Calculated properties

monoclinic PbCdBr$_{2}$I$_{2}$ (C2/m) by vdW-DF3-opt2 → unit cell volume 427.8 Å³, number of atoms in the cell 12
Heusler ScAu$_{2}$In by r2SCAN meta-GGA → unit cell volume 305.9 Å³, number of atoms in the cell 16
hexagonal PrAuSn (P6$_{3}$mc) by r2SCAN meta-GGA → unit cell volume 152.8 Å³, number of formula units Z 2
monoclinic BiSb$_{5}$SeTe$_{8}$ (Cm) by HSE06+D3 → unit cell volume (30 atoms) 967.4 Å³
monoclinic zirconia (C2/m) by rigid-ion Morse (force field) → unit cell volume 361.5 Å³, number of atoms in the cell 24
orthorhombic TiRu$_{3}$RhAl$_{3}$ (Amm2) by BLYP → unit cell volume 229.4 Å³, number of atoms in the cell 16, volume per atom 14.34 Å³
CsK2Au3Br6 (C2/m) by DFT (PBEsol) → unit cell volume 1138 Å³, number of atoms in the cell 24, volume per atom 47.40 Å³
GeP (P-3m1) by r2SCAN+rVV10 → unit cell volume 78.32 Å³, number of formula units Z 2, volume per atom 19.58 Å³
orthorhombic cesium metavanadate (Pbcm) by r2SCAN+rVV10 → unit cell volume (20 atoms) 372.8 Å³
orthorhombic NiPSiO (Pmc2$_{1}$) by DFT (PBEsol) → unit cell volume 114.1 Å³, number of formula units Z 2
cubic CaPt$_{3}$O$_{4}$ (Pm$\bar{3}$n) by DFT (PBE) → unit cell volume (16 atoms) 200.7 Å³
LiBC2 (Amm2) by r2SCAN+rVV10 → unit cell volume 130.9 Å³, number of formula units Z 4
tetragonal CuMg$_{2}$InTe$_{4}$ (I$\bar{4}$2m) by r2SCAN meta-GGA → unit cell volume (Z = 2) 513.0 Å³
orthorhombic LaNi$_{3}$Ag$_{2}$ (Cmmm) by r2SCAN+rVV10 → unit cell volume 197.7 Å³, number of atoms in the cell 12, volume per atom 16.47 Å³
tetragonal CsTbTe$_{4}$ (P4/nbm) by r2SCAN meta-GGA → unit cell volume 454.1 Å³, number of formula units Z 2
La3In2 (I4/mmm) by HSEsol → unit cell volume 310.7 Å³, number of formula units Z 2
orthorhombic potassium vanadium trifluoride (C222$_{1}$) by r2SCAN+U → unit cell volume (Z = 8) 587.2 Å³, volume per atom 14.68 Å³
Sr2SH2 (I4/mmm) by HSE06 hybrid DFT → unit cell volume (10 atoms) 189.7 Å³
rhombohedral Sc$_{4}$Au$_{2}$CuGa (R$\bar{3}$m) by r2SCAN meta-GGA → unit cell volume (hexagonal axes) 449.1 Å³, number of formula units Z 3
orthorhombic Si$_{2}$AsH$_{7}$ (Cmc2$_{1}$) by r2SCAN+D4 → unit cell volume 579.2 Å³, number of atoms in the cell 40
rhombohedral BaAsO$_{3}$ (R3m) by HSE06 hybrid DFT → unit cell volume (hexagonal axes) 528.6 Å³, number of atoms in the cell 30
monoclinic Ba$_{3}$Pt$_{4}$Ga$_{2}$ (C2/m) by r2SCAN meta-GGA → unit cell volume (18 atoms) 464.6 Å³
YSc4AlN6 (P2/m) by PET-MAD-S 1.6 (machine-learned potential) → unit cell volume 137.2 Å³, number of atoms in the cell 12
Sc2Zr2Co2In5 (Pbam) by r2SCAN meta-GGA → unit cell volume 443.5 Å³, number of atoms in the cell 22, volume per atom 20.16 Å³